Within SCAN+rVV10, Ag4ScGaB2S8 [C2] is found to have a hole conductivity effective mass (directional harmonic mean) of 1.328 m_0.
Al5P2Sb2As [P1] was studied in DFT (PBEsol), where its hole conductivity effective mass (directional harmonic mean) equals 0.310 m_0, its G_Hill equals 36.78 GPa, its Young's modulus (Voigt–Reuss–Hill average) equals 93.66 GPa, its frequency of the highest optical mode at Γ in the computed cell equals 411.1 cm-1, its E_mix (ref. Al5P2As3 and Al5P2Sb3, both C2) equals 7.583 meV per atom and its isotropic Poisson ratio (VRH) equals 0.273.
Within LAK, Mg2CdZnS4 [P3m1] (+1.2% biaxial strain in the (0001) plane) is found to have a hole conductivity effective mass (directional harmonic mean) of 0.756 m_0.
Within r2SCAN meta-GGA, AgC2N3 (silver dicyanamide) [Cmcm] (+2% uniaxial strain along [001]) (remark: doubtful) is found to have a hole conductivity effective mass (directional harmonic mean) of 1.231 m_0.
Y2ScInN4 [I4/mmm] was studied in AM05, where its hole conductivity effective mass (directional harmonic mean) equals 0.252 m_0.
PdNiCl6 [R-3] was studied in mBEEF (remark: not the ground state), where its hole conductivity effective mass (directional harmonic mean) equals 2.640 m_0 and its highest spin moment of any atom equals 1.506 Bohr magnetons.
Cs4HgP2 [R-3m] was studied in GAM, where its hole conductivity effective mass (directional harmonic mean) equals 1.443 m_0, its G_Hill equals 5.08 GPa, its Young's modulus (Voigt–Reuss–Hill average) equals 13.34 GPa, its C11 equals 19.41 GPa and its C12 equals 8.83 GPa.
RuN3O3I [P63mc] was studied in rVV10 (remark: doubtful), where its hole conductivity effective mass (directional harmonic mean) equals 3.552 m_0.
Within vdW-DF-cx, CdNiC2O6 [R-3] is found to have a hole conductivity effective mass (directional harmonic mean) of 2.119 m_0 and a highest spin moment of any atom of 1.586 Bohr magnetons.
RbAlSe2O8 [P-3m1] (at 4 GPa) was studied in r2SCAN meta-GGA (remark: doubtful), where its hole conductivity effective mass (directional harmonic mean) equals 2.646 m_0.
CaMg2Se3 [Immm] was studied in TASK, where its hole conductivity effective mass (directional harmonic mean) equals 0.520 m_0.
Within DFT (PBEsol), InGa2Al2Sb5 [Imm2] is found to have a hole conductivity effective mass (directional harmonic mean) of 0.078 m_0, a G_Hill of 27.79 GPa, a Young's modulus (Voigt–Reuss–Hill average) of 70.45 GPa, an isotropic Poisson ratio (VRH) of 0.268 and an empirical-model Hv of 4.196 GPa.
Within rSCAN, AgBi2S3Cl [P21/m] (-1% biaxial strain in the (001) plane) is found to have a hole conductivity effective mass (directional harmonic mean) of 0.511 m_0.
Within r2SCAN meta-GGA, Li2CaZnSb2 [P-4m2] is found to have a hole conductivity effective mass (directional harmonic mean) of 0.352 m_0.
CsAgCaTe2 [I-4m2] was studied in mBEEF (remark: doubtful), where its hole conductivity effective mass (directional harmonic mean) equals 1.054 m_0.
monoclinic benzene (C6H6) (+1.5% biaxial strain in the (001) plane) was studied in r2SCAN+D3(BJ) (remark: doubtful), where its hole conductivity effective mass (directional harmonic mean) equals 2.549 m_0.
Ag2CdSiS4 [Pmn21] was studied in DFT (PBEsol), where its hole conductivity effective mass (directional harmonic mean) equals 0.847 m_0, its G_Hill equals 17.98 GPa, its Young's modulus (Voigt–Reuss–Hill average) equals 49.46 GPa, its isotropic Poisson ratio (VRH) equals 0.375 and its vL (polycrystal) equals 4.386 km/s.
CsBiIn2Br6 [R3] was studied in AM05, where its hole conductivity effective mass (directional harmonic mean) equals 0.964 m_0.
GeTiO3 [P4mm] (at 12 GPa) was studied in DFT (PBEsol), where its hole conductivity effective mass (directional harmonic mean) equals 0.511 m_0.
CsRbTe [P4/nmm] was studied in TASK (remark: doubtful), where its hole conductivity effective mass (directional harmonic mean) equals 3.189 m_0.
CdMgZnS3 [Cc] was studied in OFR2, where its hole conductivity effective mass (directional harmonic mean) equals 0.471 m_0.
Cu2Al2SeS3 [C2] was studied in DFT (PBEsol), where its hole conductivity effective mass (directional harmonic mean) equals 0.532 m_0, its G_Hill equals 34.39 GPa, its Young's modulus (Voigt–Reuss–Hill average) equals 91.08 GPa, its frequency of the highest optical mode at Γ in the computed cell equals 430.2 cm-1, its E_mix (ref. CuAlSe2 and CuAlS2, both I-42d) equals 4.611 meV per atom and its isotropic Poisson ratio (VRH) equals 0.324.
Within r2SCAN meta-GGA, Sr2Ca2PBiO [I4mm] (remark: doubtful) is found to have a hole conductivity effective mass (directional harmonic mean) of 0.349 m_0.
Within LMBJ, NaBa2Sr2B3N6 [Fmmm] is found to have a hole conductivity effective mass (directional harmonic mean) of 0.911 m_0.